Computed values

r2SCAN predicts that hexagonal RhAgO₂ [P6₃/mmc] has a volume of the unit cell of 102.0 Å³ and a number of atoms in the cell of 8.